formula; space group; functional; electron mass (in the ab plane) [m_e]; electron mass (along c) [m_e]
rhombohedral K5HCl4; R-3m; r²SCAN+rVV10; 0.49; 0.47